C9H12BrN3O4S (P-1) by r2SCAN+rVV10 shifted to the HSE06 gap -> n (λ = 589 nm, E at 59° to a) 1.58, principal refractive index at 589 nm (23° from b) 1.82, refractive index n for 589 nm light polarised at 30° to the c axis 2.10
tetrabromophosphonium tribromide (PBr7) (Pnma) by r2SCAN+rVV10 shifted to the HSE06 gap -> refractive index n along [100] at λ = 589 nm 2.83, refractive index nb at 589 nm 2.24, real part of the refractive index for E ∥ c at 589 nm 2.54
C12H14N2O2 (P-1) by r2SCAN+rVV10 shifted to the HSE06 gap -> n (λ = 589 nm, E at 26° to a) 1.55, refractive index n for 589 nm light polarised at 28° to the c axis 1.96, principal refractive index at 589 nm (45° from b) 2.36
CuCeCaSe3 (Cmcm) by r2SCAN+rVV10 shifted to the HSE06 gap -> refractive index n along [100] at λ = 589 nm 2.60, refractive index nb at 589 nm 2.54, real part of the refractive index for E ∥ c at 589 nm 2.62